Computed values

Q: What does r²SCAN give for Mo5FeRh6 (space group Immm)?
A: The net moment per formula unit is 0.00 μB.

Task: estimate the GGA-PBEsol result for Mn5Ga2Al (space group #139) (remark: not the ground state).
Answer: net moment per formula unit 9.48 μB

Task: estimate the r2SCAN+rVV10 result for KTe2 (space group #15).
Answer: net moment per formula unit 0.00 μB

Q: What does r2SCAN+U give for Sr2NbMoO6 (space group #225)?
A: The net moment per formula unit is 0.00 μB.